Calculations on AuAgPd6In4 [P3m1] with MACE-MPA-0 (machine-learned potential) yield a unit cell volume of 212.5 Å³ and a number of atoms in the cell of 12.